First-principles data

ordered In$_{0.25}$Al$_{0.75}$As (Amm2, orthorhombic)
functional: hybrid DFT (HSE06)
density ρ: 4.260 g/cm3
mean nearest-neighbour distance: 2.476 Å

Ho2PbC (P63/mmc)
functional: DFT (r2SCAN)
mean atomic volume: 22 Å^3/atom

YScAg$_{3}$ (Cmcm, orthorhombic)
functional: DFT (r2SCAN)
density ρ: 7.308 g/cm3
mean nearest-neighbour distance: 2.963 Å
unit-cell parameter a: 5.076 Å
unit-cell parameter b: 16.13 Å
c: 5.079 Å
mean interatomic distance between scandium and its 14 nearest neighbouring atoms: 3.217 Å

Ba$_{5}$Ge$_{2}$As (I4/mcm, tetragonal)
functional: DFT (r2SCAN)
mean Bader basin volume V$_{Bader}$ of Ba: 32.9 Å³
mean Bader basin volume V$_{Bader}$ of Ge: 40.1 Å³
mean Bader basin volume V$_{Bader}$ of As: 49.5 Å³

Li$_{2}$WO$_{4}$-IV (C2/c, monoclinic)
functional: DFT (r2SCAN)
average net Bader charge per Li atom: 0.91 e
average net Bader charge per W atom: 3.10 e
average net Bader charge per O atom: -1.23 e

BaAlGe (P6$_{3}$/mmc, hexagonal)
functional: DFT (r2SCAN)
electronic density of states at the Fermi level N(E$_{F}$): 0.46 per eV per atom

AgInSeS (Pc, monoclinic), (2,2) superlattice
functional: DFT (r2SCAN)
density of states N(E) averaged over approximately E$_{F}$ ± 0.4 eV: 0.150 states/eV per atom

Na$_{3}$Ag$_{3}$CdBr$_{8}$ (R-3m, rhombohedral)
functional: r2SCAN+rVV10
E$_{f}$: -1.1 eV/atom